Simulation summary

Formula; Space group; Method; Remark; Result
Ce3HfLi3S8; R-3m, no. 166; r2SCAN; -; "per-atom electron population of the occupied Ce(5d) states 1.7; per-atom electron population of the occupied Ce(4f) states 1.2; band center ε_4f − E_VBM of occupied Ce states -0.33 eV; per-atom electron population of the occupied Hf(5d) states 2.5; per-atom electron population of the occupied S(3p) states 4.8; band center ε_3p − E_VBM of occupied S states -3.31 eV"
CInTa2; P63/mmc, no. 194; r2SCAN; -; "average Bader charge of Ta 1.26 e; average Bader charge of In -0.49 e; average Bader charge of C -2.03 e"
CsTlPaCl6; P-31c; r2SCAN+rVV10; -; local magnetic moment on Pa 0.92 Bohr magnetons
Ta2Pd9Ga; P4/mmm; r2SCAN; -; "average Bader charge of Ta 1.61 e; average Bader charge of Pd -0.42 e; average Bader charge of Ga 0.57 e"
VNiGa2; P4/mmm; r2SCAN; -; V/N 13.0 Å³ per atom
MgO2S2Zn3; Pmm2, no. 25; LDA; -; highest phonon frequency at q = 0 for the cell used in the calculation 590.4 cm⁻¹
IGO glass (In:Ga = 65:35); -; r2SCAN with HSE06's shift; a learned potential made the glass; refractive index (633 nm) 2.060
C16H20N2; P21/c, no. 14; r2SCAN+rVV10; -; "G 5.2 GPa; Young modulus 13.8 GPa; negative ratio of transverse to axial strain 0.31; crystallographic density D_x 1.25 g/cm^3; bulk modulus under hydrostatic loading 12.0 GPa; A_U 3.8"
CaCo; R-3m, no. 166; r2SCAN+rVV10; -; "G 16.5 GPa; Young modulus 43.1 GPa; negative ratio of transverse to axial strain 0.30; crystallographic density D_x 3.32 g/cm^3; bulk modulus under hydrostatic loading 34.0 GPa; A_U 3.2"
TlV4O10; P-1; r2SCAN+U; -; "C11 162 GPa; C12 89.5 GPa; C13 34.2 GPa; C22 224 GPa; C23 39.0 GPa; C33 47.3 GPa"
Fe2GaMn; Immm, no. 71; r2SCAN; metallic, and in good metals electrons carry most of the heat; "bulk-to-shear modulus ratio 2.19; longitudinal speed of sound 5.11 km/s; shear-wave speed c_s 2.72 km/s; average speed of sound 3.04 km/s; Debye characteristic temperature 387 K; lower limit of lattice thermal conductivity 1.1 W/(m·K)"
Ni2TaZn; P4/mmm, no. 123; AM05; -; "electronic DOS in a window of about ±0.2 eV centered on the Fermi energy 0.592 states/eV per atom; mean Fermi velocity ⟨v_F⟩ 4.294 10⁵ m/s"